First-principles data

- CoFeV4O12 [P1, no. 1]: r2SCAN+U distance to the convex hull 12 meV per atom, density 3.49 g/cc